Simulation summary

PBEsol+DMFT predicts that PtNi6Cu (space group P4/mmm, No. 123) has a Sommerfeld constant of 107.20 mJ/(mol K²). PBEsol+DMFT gives Cu2WS5 (space group C2/m) a Sommerfeld constant of 7.720 mJ/(mol K²). PBEsol+DMFT predicts that TaNbCN (space group Pmm2) has a Sommerfeld constant of 5.296 mJ/(mol K²). PBEsol+DMFT predicts that the (0 1 0) surface plane of Cu3GeO4 (space group Pmn21, No. 31) (10.9 Å film) has a Sommerfeld constant of 26.896 mJ/(mol K²). Measurements on NbSe2 (P63/mmc) find a Sommerfeld coefficient of 20.49 mJ/(mol K²). PBEsol+DMFT gives NbSe2 (space group R-3m, No. 166) a Sommerfeld constant of 5.241 mJ/(mol K²). PBEsol+DMFT gives TiCrAs (space group P-62m, No. 189) a Sommerfeld constant of 5.028 mJ/(mol K²). PBEsol+DMFT predicts that Co3CuTi2 (space group P3m1, No. 156) (at 4.5 GPa) has a Sommerfeld constant of 43.770 mJ/(mol K²). PBEsol+DMFT predicts that Ti2CrCoPt2Al2 (space group P4mm) has a Sommerfeld constant of 17.032 mJ/(mol K²).